compound, space group, functional, result
Nb-Mo-Al compound NbMoAl₆, "P6̄m2, #187", DFT (LDA), volume of the unit cell (Z = 1) 120.1 Å³
La₄SnSbTe₂, "P2/m, #10", r²SCAN+rVV10, conventional cell volume 277.1 Å³; number of atoms in the cell 8
Ca-Zn-Sn compound CaZnSn₂, "P4/mmm, #123", optB88-vdW, cell volume V 98.26 Å³; number of formula units Z 1
indium niobium sulfide InNbS₄, "P6̄m2, #187", PBE+D3(BJ), unit cell volume (Z = 1) 120.9 Å³
UCu4Si2, Cmmm, DFT (r2SCAN), volume of the unit cell 204.3 Å³; number of atoms in the cell 14
strontium lanthanum fluoride SrLaF₅, "P4/mmm, #123", DFT (PBEsol), unit-cell volume (7 atoms) 98.81 Å³
bismuth telluride Bi₄Te₅, "C2/m, #12", r²SCAN+rVV10, cell volume (54 atoms) 2165 Å³
yttrium oxybromide (YOBr), "Pmmn, #59", rev-vdW-DF2, conventional cell volume 142.7 Å³; number of formula units Z 2; volume per atom 23.79 Å³
ordered HgSe₀.₂₅S₀.₇₅, "P4̄3m, #215", DFT (PBE), unit cell volume 222.1 Å³; number of atoms in the cell 8
cesium mercury hafnium sulfide Cs₂Hg₃Hf₂S₈, "P1̄, #2", hybrid DFT (HSE06), unit cell volume (Z = 1) 470.0 Å³
LuScSi2O7, C2, DFT (PBE), cell volume V (Z = 2) 268.9 Å³
silver bismuth telluride (AgBiTe₂), "R3̄m, #166", r²SCAN+rVV10, unit-cell volume (hexagonal axes) 348.4 Å³; number of atoms in the cell 12